NbTe₄ (space group P4/mcc, #124) by r²SCAN+rVV10 → permittivity at 633 nm (ε1) 11, permittivity at 633 nm (ε2) 16
Fe3AuN (space group Pm-3m) by DFT (r2SCAN) → permittivity at 633 nm (ε1) 3.0, permittivity at 633 nm (ε2) 19
Rh₂ZnAl (space group Fm3̄m, #225) by DFT (r2SCAN) → permittivity at 633 nm (ε1) -0.89, permittivity at 633 nm (ε2) 16
La₃Zn₂Ga₄ (space group C2/m, #12) by DFT (r2SCAN) → permittivity at 633 nm (ε1) 4.8, permittivity at 633 nm (ε2) 16
Zr₃Ni₂Ru (space group P4/mmm, #123) by DFT (r2SCAN) → permittivity at 633 nm (ε1) -1.5, permittivity at 633 nm (ε2) 15
Ca₃CuZn₈ (space group R3m, #160) by DFT (r2SCAN) → permittivity at 633 nm (ε1) -13, permittivity at 633 nm (ε2) 18
Y₃Pd₂AgIn₃ (space group P6̄2m, #189) by DFT (r2SCAN) → permittivity at 633 nm (ε1) 0.72, permittivity at 633 nm (ε2) 21
ScPt₇Si₂ (space group I4/mmm, #139) by DFT (r2SCAN) → permittivity at 633 nm (ε1) 4.5, permittivity at 633 nm (ε2) 28
BaIn₆Sn (space group P4/mmm, #123) by DFT (r2SCAN) → permittivity at 633 nm (ε1) -4.0, permittivity at 633 nm (ε2) 28
Sr2Pd2Pt (space group C2/c) by DFT (r2SCAN) → permittivity at 633 nm (ε1) 1.7, permittivity at 633 nm (ε2) 15
Ag₂Zn₃ (space group Immm, #71) by DFT (r2SCAN) → permittivity at 633 nm (ε1) -22, permittivity at 633 nm (ε2) 13
Au₅In₄Sn (space group I4/m, #87) by DFT (r2SCAN) → permittivity at 633 nm (ε1) -30, permittivity at 633 nm (ε2) 21
LaEuRu₄Si₄ (space group P4/mmm, #123) by DFT (r2SCAN) → permittivity at 633 nm (ε1) 6.0, permittivity at 633 nm (ε2) 16
Ba₂MgAl₇ (space group P4̄m2, #115) by DFT (r2SCAN) → permittivity at 633 nm (ε1) 1.6, permittivity at 633 nm (ε2) 32
TiRhGa (space group P63/mmc) by DFT (r2SCAN) → permittivity at 633 nm (ε1) -3.3, permittivity at 633 nm (ε2) 22
AuSc₆Se₅ (space group C2/m, #12) by DFT (r2SCAN) → permittivity at 633 nm (ε1) -3.4, permittivity at 633 nm (ε2) 8.5
CrNi3 (space group I4/mmm) by DFT (r2SCAN) → permittivity at 633 nm (ε1) -5.0, permittivity at 633 nm (ε2) 36
Y₄AsTe₃ (space group Cmmm, #65) by r²SCAN+rVV10 → permittivity at 633 nm (ε1) 1.3, permittivity at 633 nm (ε2) 3.9
Ag₃Sc₂GeSe₆ (space group C2/m, #12) by DFT (r2SCAN) → permittivity at 633 nm (ε1) 11, permittivity at 633 nm (ε2) 6.1
Pt3Tl2 (space group P63/mmc) by DFT (r2SCAN) → permittivity at 633 nm (ε1) 3.0, permittivity at 633 nm (ε2) 37
ScPtB₄ (space group Pbam, #55) by DFT (r2SCAN) → permittivity at 633 nm (ε1) 4.7, permittivity at 633 nm (ε2) 11
Sc₃MgIr₈ (space group P3m1, #156) by DFT (r2SCAN) → permittivity at 633 nm (ε1) 1.4, permittivity at 633 nm (ε2) 38
Pd₅Si₃ (space group C2/c, #15) by DFT (r2SCAN) → permittivity at 633 nm (ε1) -3.0, permittivity at 633 nm (ε2) 19
Zr₆RuN₄ (space group Cmcm, #63) by DFT (r2SCAN) → permittivity at 633 nm (ε1) -6.4, permittivity at 633 nm (ε2) 17